DFT results

Crystal & Symmetry & Case & Theory & Result \\
\hline
PdIn$_{6}$Ga$_{2}$O$_{8}$ (palladium indium gallium oxide) & Fm-3m, cubic & - & r²SCAN+SOC & VB spin splitting 0.00 meV; valence-band spin-splitting constant 0.00 eV Å; spin splitting Δ$_{CB}$ 0.00 meV; spin-splitting coefficient α$_{CB}$ 0.00 eV Å \\
TlBiP2S6 & P21 & - & DFT-r2SCAN & averaged Tl self-IFC 20 N/m; averaged Bi self-IFC 78 N/m; averaged P self-IFC 369 N/m; averaged S self-IFC 140 N/m \\
YScP$_{2}$ (yttrium scandium phosphide) & P4/mmm, tetragonal & - & DFT-r2SCAN & absorption cross section per unit volume of a small sphere in water from 400 to 700 nm 13 μm²/μm³; absorption cross section per unit volume of a small sphere in water from 700 to 1350 nm 4.1 μm²/μm³ \\
KTl$_{2}$In$_{3}$F$_{12}$ (potassium thallium indium fluoride) & R-3m, rhombohedral & - & DFT-r2SCAN & CBM effective mass 0.71 mₑ \\
intermetallic ScMg$_{2}$Ag & Cmcm, orthorhombic & - & DFT-r2SCAN & principal EFG component V$_{zz}$ at the Sc site 2.48 ×10²¹ V/m²; EFG asymmetry parameter η at the Sc site 0.75; magnitude of C$_{Q}$(Sc) 13.2 MHz; max. NQR freq. (Sc) 2.66 MHz; principal EFG component V$_{zz}$ at the Mg site -0.69 ×10²¹ V/m²; EFG asymmetry parameter η at the Mg site 0.29 \\
In$_{4}$Ga$_{4}$N$_{7}$As & Pm, monoclinic & - & PET-OMAD-S (machine-learned potential) & incompressibility 126 GPa \\
In$_{3}$Ga$_{2}$P$_{3}$As$_{2}$ & Imm2, orthorhombic & +2% (001) biaxial strain, out-of-plane dimension fixed & MACE-MPA-0+D3(BJ) (machine-learned potential) & E$_{strain}$ 8.728 meV per atom; mean biaxial stress (tension positive) 2.693 GPa \\
SiC(110) [F-43m] on cubic GaN(110) & - & - & r²SCAN+rVV10 & work of separation 5.52 J/m2; shortest interatomic distance across the interface 1.79 Å; potential step due to the interface dipole 0.935 eV \\
NiRhTaO$_{6}$ (nickel rhodium tantalum oxide) & P4$_{2}$nm, tetragonal & - & r²SCAN+U & enthalpy of formation -1.81 eV/atom \\
MgCrPuO6 & P21/c, #14 & - & DFT-r2SCAN & hole effective mass along the c axis 8.5 mₑ \\
LiCuHgSiS4 & I-4 & - & DFT-r2SCAN & enthalpy of formation -0.76 eV/atom \\
Cu2Ga3 & C2/c & - & DFT-r2SCAN & principal EFG component V$_{zz}$ at the Cu site 1.30 ×10²¹ V/m²; EFG asymmetry parameter η at the Cu site 0.28; magnitude of C$_{Q}$(Cu) 6.90 MHz; max. NQR freq. (Cu) 3.49 MHz \\
Zr$_{4}$BiAs$_{3}$Se$_{4}$ & Cm, monoclinic & - & PET-OMAD-S (machine-learned potential) & enthalpy of formation -1.05 eV/atom \\
CsRe$_{3}$O$_{6}$F$_{10}$ & P-1, triclinic & - & DFT-r2SCAN & elastic constant C$_{11}$ 15.7 GPa; elastic constant C$_{12}$ 5.2 GPa; elastic constant C$_{13}$ 9.0 GPa; elastic constant C$_{22}$ 18.7 GPa; elastic constant C$_{23}$ 5.7 GPa; elastic constant C$_{33}$ 18.8 GPa \\
Au5Zn2Al2 & C2/m & - & DFT-r2SCAN & λ at the reflectance dip 500 nm; reflectance at the dip 71 % \\
intermetallic Ta$_{2}$RuPt & I4/mmm, tetragonal & - & DFT-r2SCAN & EFG asymmetry parameter η at the Ta site 0.00; EFG asymmetry parameter η at the Ru site 0.00 \\